r2SCAN+U run on SrMo2(PO4)3 (space group P-1, no. 2) finished: n(Mo 4d) per atom summed over filled states = 3.8, DOS-weighted average of E − E_VBM over occupied Mo 4d states = -3.30 eV, n(P 3p) per atom summed over filled states = 1.0, DOS-weighted average of E − E_VBM over occupied P 3p states = -6.42 eV, n(O 2p) per atom summed over filled states = 5.0, DOS-weighted average of E − E_VBM over occupied O 2p states = -4.23 eV
r2SCAN+U run on CoSb2O6 (space group P42/mnm) finished: n(O 2p) per atom summed over filled states = 5.1, DOS-weighted average of E − E_VBM over occupied O 2p states = -3.53 eV